{"compound": "C15 CaNi2", "method": "r2SCAN meta-GGA", "highest magnetic moment on any atom [Bohr magnetons]": 0.25, "saturation magnetisation μ_0M_s [T]": 0.10, "magnitude of the spin polarisation of the Fermi-level density of states [%]": 16, "energy gain of the FM state over the most stable alternative spin configuration [meV per magnetic atom]": 2.8}